Calculated properties

compound & symmetry & theory & calculated band gap [eV] \\
\hline
LiSc$_{2}$F$_{7}$ & P4/mbm & HSE06 & 7.79 \\
La$_{2}$GaGe$_{2}$ & Amm2 & r2SCAN & 0.00 \\